MnPt2Se6 in C2/m, spins alternating (001) planes / DFT-HSE06 / magnetic moment 0.00 Bohr magnetons per atom
Gd3InN in Pm-3m / DFT-r2SCAN / magnetic moment 4.38 Bohr magnetons per atom
monoclinic InCr5S8 in C2/m, monoclinic / DFT-r2SCAN / magnetic moment 0.00 Bohr magnetons per atom
Ag2PdF7 in C2/c / DFT-r2SCAN / magnetic moment 0.10 Bohr magnetons per atom
tetragonal LaNiCuSn2 in P4/nmm, tetragonal / DFT-r2SCAN / magnetic moment 0.00 Bohr magnetons per atom
Fe7Pt9 in I4/mmm / DFT-r2SCAN (remark: not the ground state) / magnetic moment 0.28 Bohr magnetons per atom
rhombohedral MnRuRhGa in R3m, rhombohedral, 6 GPa / DFT-r2SCAN / magnetic moment 0.00 Bohr magnetons per atom
orthorhombic Cs2RbMnO4 (100) in Imm2, orthorhombic, film thickness 9.4 Å / DFT-r2SCAN / magnetic moment 0.25 Bohr magnetons per atom